DFT results

[MACE-MPA-0 (machine-learned potential)] SnNaH in P2_1/m: unit cell volume = 129.0 Å³, number of atoms in the cell = 6
[LAK] tetragonal TiPbO3 in P4mm: unit cell volume = 70.35 Å³, number of atoms in the cell = 5, volume per atom = 14.07 Å³